We ran r²SCAN on intermetallic Ba2Rh2Zn [Immm, No. 71] and found that its Ba-5d N(EF) per eV per Ba atom is 0.30, its Rh-4d N(EF) per eV per Rh atom is 0.29 and its Zn-3d N(EF) per eV per Zn atom is 0.012.
When a (010)-oriented surface of barium ruthenium oxide (BaRuO4) [P2_1/c, No. 14] (terminated by half a layer of O, with O, BaRuO, O, O, BaRuO, O, 2 O and O beneath) is calculated with r²SCAN, the γ_surf is 0.33 J m⁻².
We ran r²SCAN on AgSrSbS3 [P2_1/m, No. 11] and found that its energy above the convex hull is 99 meV/atom, its cohesive energy per atom is 3.59 eV/atom, its mass per unit volume is 4.72 g cm⁻³ and its ΔHf (incl. SOC) is -0.907 eV/atom.
When RuRh3Sn8 [P422] is calculated with SevenNet-0 (machine-learned potential), the ΔEf is -0.38 eV/atom.
When intermetallic SrCoZn11 [C2/m, No. 12] is calculated with r²SCAN, the ΔEf is -0.12 eV/atom.
When a-HfBaOxNy (Hf:Ba = 61:39, O:N = 56:44) is calculated with r²SCAN+rVV10 (remark: a learned potential made the glass), the harmonic specific heat at 100 K is 0.133 J/(g K), the harmonic specific heat at 150 K is 0.179 J/(g K), the harmonic specific heat at 200 K is 0.213 J/(g K), the harmonic specific heat at 250 K is 0.237 J/(g K), the harmonic specific heat at 300 K is 0.255 J/(g K) and the harmonic specific heat at 400 K is 0.277 J/(g K).
When strontium ruthenium zirconium oxide (Sr2RuZrO6) [P4/mmm, No. 123] is calculated with GGA-PBEsol (remark: doubtful), the maximum local spin moment is 1.242 Bohr magnetons.
When Be2Ho2SiO7 [P-42_1m, No. 113] is calculated with r²SCAN, the elastic shear modulus is 99.4 GPa, the Young's modulus E is 251 GPa, the Poisson's ratio (μ) is 0.26, the mass per unit volume is 6.52 g cm⁻³, the bulk modulus under hydrostatic loading is 177 GPa and the elastic anisotropy (universal index) is 0.11.
When strontium lanthanum chromium oxide (SrLaCrO4) [I4mm, No. 107] is calculated with r²SCAN+U, the magnetization M is 0.00 μB/atom.
When intermetallic Ca5La [Amm2, No. 38] is calculated with r²SCAN, the La 5d orbital occupancy per atom is 2.8, the La 5d-band center vs. EF (occupied states) is -0.77 eV, the La 4f orbital occupancy per atom is 0.1 and the La 4f-band center vs. EF (occupied states) is -0.57 eV.
We ran WC on RbLuTe2 [R-3m] and found that its calculated bandgap energy is 1.30 eV.
When cobalt iron tin oxide (Co2FeSnO6) [R3, No. 146] (for T = 600 K) is calculated with r²SCAN+U, the ω at 50% κph accumulation is 74 1/cm and the ω at 90% κph accumulation is 178 1/cm.